Q: What does r2SCAN meta-GGA give for Y$_3$Zn$_8$Ga$_3$ (No. 71)?
A: The spectral width of the indefinite-permittivity range is 0.00 eV and the average imaginary part of the interband relative permittivity (800–2500 nm) is 47.

Q: What does r2SCAN meta-GGA give for Ga$_2$AlBP$_4$ (No. 156) ((10$\bar{1}$0) biaxial strain, ε = +1.5%)?
A: The strain energy per atom is 5.621 meV/atom and the average in-plane stress (tensile positive) is 3.233 GPa.

Q: What does r²SCAN + SOC give for holes in MgSe (R3m)?
A: The maximum PF/τ at room temperature is 8.6 ×10¹⁰ W/(m K² s), the maximum PF/τ at 600 K is 20 ×10¹⁰ W/(m K² s) and the maximum PF/τ at 900 K is 35 ×10¹⁰ W/(m K² s).

Task: estimate the HSE06 hybrid DFT result for Ag$_2$FeGeS$_4$ (No. 31).
Answer: theoretical energy gap 2.16 eV

Q: What does r2SCAN meta-GGA give for Rb$_3$Tb$_2$YO$_6$ (No. 12)?
A: The conduction-band effective mass is 0.59 m0.

Q: What does r²SCAN+rVV10 give for ZnSnBi2 (I-42d)?
A: The E$_{form}$ is 0.08 eV per atom.

Task: estimate the HSE06 hybrid DFT result for β-zinc tetraborate.
Answer: theoretical E$_g$^dir 7.94 eV and theoretical electronic band gap E$_g$ with SOC included 7.74 eV

Q: What does r²SCAN + SOC give for TlSrMnBr$_5$ (No. 15)?
A: The magneto-crystalline anisotropy energy density K$_{MCA}$ is 0.041 MJ/m³ and the magnetic anisotropy energy (MAE) is 0.073 meV per magnetic atom.

Task: estimate the r²SCAN+rVV10 result for ordered In$_{0.875}$Al$_{0.125}$P (No. 216).
Answer: ΔE$_{hull}$ 9 meV/atom, cohesive energy 3.56 eV per atom and crystal density 4.52 g/cm3

Q: What does PBEsol + SOC give for ScPdPt$_2$ (No. 123)?
A: The Tc with μ* = 0.10 is 0.00 K and the Tc with μ* = 0.16 is 0.00 K.

Task: estimate the r2SCAN meta-GGA result for In$_2$Te$_5$ (No. 87) ((001) biaxial strain, ε = -3%).
Answer: static ε$_r$ 21.8

Q: What does HSE06 hybrid DFT give for Ni replacing Zn in Cu$_2$ZnSiTeS$_3$ (No. 8)?
A: The (0/1-) defect level above the top of the valence band is 0.80 eV and the (0/1-) defect level below the bottom of the conduction band is 1.04 eV.